Calculated properties

## BN [F-43m], Be on B's site next to C on B's site
hybrid DFT (HSE06) results
net spin moment (charge 0): 0 μB
net spin moment (charge -2): 0 μB

## BaMg5Al2 [Immm], Zn substituting for Al, 1 in 16
DFT (PBEsol) results
density of states within about 0.4 eV of the Fermi level: 0.445 states/eV per atom

## TiSnS2 [P3m1]
r²SCAN+rVV10 results
unscreened plasma energy of free electrons: 5.07 eV
least unscreened plasma energy over polarisations: 3.22 eV
lowest plasmon: 7.83 eV
plasmonic quality −ε1/ε2 at 633 nm: 0.25
sunlight absorbed by an opaque piece: 46 %

## AcHICl [R3m], 600 K
r²SCAN+rVV10 results
median free path (heat carriers): 19 nm
median speed (heat carriers): 1.9 km/s
median lifetime (heat carriers): 8.2 ps

## ReF6 [R-3], external pressure of 4 GPa
r²SCAN+D3(BJ) results
remark: doubtful: the run may have ended in a false, metastable or unconverged electronic or spin state
theoretical band gap: 0.00 eV

## amorphous Se0.37S0.24Ge0.2As0.19
r²SCAN+rVV10 results
remark: a learned potential made the glass
electronic dielectric constant: 6.47
static dielectric constant: 10.3

## GaN, As_N-V_Ga
hybrid DFT (HSE06) results
remark: As_N–v_Ga(0) can rearrange into a lower defect; As_N–v_Ga can rearrange into a lower defect
binding energy (positive if they attract) (As_N(0) + v_Ga(0) → As_N–v_Ga(0)): 4.01 eV

## Pd5PtPb14 [I4mm]
PET-OMAD-S (machine-learned potential) results
bulk modulus: 66 GPa

## Ti4CSe5 [C2/m]
DFT (r2SCAN) results
nearest neighbours (Ti–C): 2.12 Å
nearest neighbours (Ti–Se): 2.50 Å

## MgSnP2 [I-42d], V_Mg
r²SCAN with HSE06 band edges results
remark: further charges may be stable
unpaired electrons (charge +1): 1
unpaired electrons (charge 0): 0.00
unpaired electrons (charge -2): 0.00

## Y2MgF8 [C2/m], free carriers (electrons)
r²SCAN + spin-orbit coupling results
Seebeck coefficient at 900 K (doping 1e+18 per cm³): -768 μV/K
Seebeck coefficient at 900 K (doping 1e+19 per cm³): -570 μV/K
Seebeck coefficient at 900 K (doping 1e+20 per cm³): -375 μV/K
Seebeck coefficient at 900 K (doping 1e+21 per cm³): -203 μV/K

## natrotantite (Na2Ta4O11), O_i, at the chemical potential limit most favorable to the defect
r²SCAN with HSE06 band edges results
remark: further charges may be stable
formation energy with Fermi level at valence band top (charge +3): -0.68 eV
formation energy with Fermi level at valence band top (charge +2): -0.05 eV
formation energy with Fermi level at valence band top (charge +1): 0.89 eV
formation energy with Fermi level at valence band top (charge 0): 2.30 eV
formation energy with Fermi level at valence band top (charge -1): 5.02 eV
formation energy with Fermi level at valence band top (charge -2): 6.94 eV

## cubic CdS(110) grown on orthorhombic ScAlN2(010) [wurtzite (10-10)]
r²SCAN+rVV10 with HSE06 band edges results
valence offset (film less substrate): -0.311 eV
conduction offset (film less substrate): -2.41 eV

## GGG (Gd3Ga5O12)
r²SCAN+rVV10 results
remark: in its own antiferromagnetic order
magnetic moment: 0.00 μB/atom

## antarcticite (CaCl2·6H2O)
r²SCAN+rVV10 shifted to the HSE06 gap results
refractive index at long wavelengths: 1.56
electronic permittivity: 2.45
refractive index at 589 nm: 1.58
birefringence at long wavelengths: 0.052
birefringence at 589 nm: 0.053
Abbe number: 60
measured: refractive index = 1.4949 (at 589 nm, along c)

## ZrPtSSe3 [P3m1]
r²SCAN+D3(BJ) results
lowest optical phonon at the zone centre (negative if imaginary): 27.00 cm⁻¹

## HfTiV2Ge2 [I4mm]
DFT (r2SCAN) results
log moment slope with log volume: 6.06
hydrostatic bulk modulus: 139 GPa

## Rb2KCdBr5 [I4/mcm]
r²SCAN + spin-orbit coupling results
valence spin splitting: 0.00 meV
valence spin splitting coefficient α: 0.00 eV Å
conduction spin splitting: 0.00 meV
conduction spin splitting coefficient α: 0.00 eV Å

## orthorhombic ZrGeTe4(010)/tetragonal SnO2(100) interface
r²SCAN+rVV10 results
work of separation: 0.228 J/m²
shortest distance across: 2.92 Å
interface dipole: -1.32 eV

## γ-TiAl
DFT (r2SCAN) results
remark: the magnetic order is undecided
magnetic moment: 0.00 μB/atom

## Ag3PtF7 [Cm]
DFT (r2SCAN) results
remark: signs depend on the cell's orientation
piezoelectric stress coefficient (e31): -0.24 C/m²
piezoelectric stress coefficient (e32): 0.03 C/m²
piezoelectric stress coefficient (e33): -0.32 C/m²
piezoelectric stress coefficient (e35): 0.12 C/m²

## ScCo2B6 [Immm]
DFT (r2SCAN) results
absorption of a small sphere in water (400 to 700 nm): 14 μm²/μm³
absorption of a small sphere in water (700 to 1350 nm): 4.7 μm²/μm³

## Ta3CoB5 [R32]
DFT (r2SCAN) results
strain at the best match to ZnO(0001) that keeps its symmetry: 0.90 %
smallest cell that fits ZnO(0001) within 2%: 27 Å²
strain at the best simple match to ZnO(0001) that keeps its symmetry: 0.90 %
strain at the best simple match to ZnO(0001): 0.90 %

## BiFeCl4 [Pban], neutral V_Bi
DFT (r2SCAN) results
change of the net moment by a vacancy: 0.49 μB

## Sc4Cu2AuAl [R-3m]
DFT (r2SCAN) results
states at the Fermi level per eV per atom of its element (Sc 3d): 0.80
states at the Fermi level per eV per atom of its element (Cu 3d): 0.13
states at the Fermi level per eV per atom of its element (Au 5d): 0.055
states at the Fermi level per eV per atom of its element (Al 3p): 0.34

## Cs2RbEuCl6 [R-3m]
r²SCAN+rVV10 results
formation energy: -2.35 eV/atom

## K2MoI4O14 [C2/c]
DFT (r2SCAN) results
electron effective mass: 1.90 m_e

## AgC5O3NH4S [C2]
r²SCAN+rVV10 results
elastic constant (C11): 97.8 GPa
elastic constant (C12): 31.5 GPa
elastic constant (C13): 32.8 GPa
elastic constant (C22): 33.0 GPa
elastic constant (C23): 24.3 GPa
elastic constant (C33): 31.6 GPa

## Li2AgBiF6 [R3]
DD-RSH-CAM+SOC results
theoretical smallest direct gap: 7.642 eV

## Zr4SbAsP2 [P-6m2]
DFT (r2SCAN) results
volume: 20.4 Å³/atom

## Rb3KO2 [C2/m]
r²SCAN + spin-orbit coupling results
valence spin splitting: 0.00 meV
valence spin splitting coefficient α: 0.00 eV Å
conduction spin splitting: 0.00 meV
conduction spin splitting coefficient α: 0.00 eV Å

## IrTeF [P3m1]
PET-MAD-S 1.6+D3(BJ) (machine-learned potential) results
formation energy: -0.66 eV/atom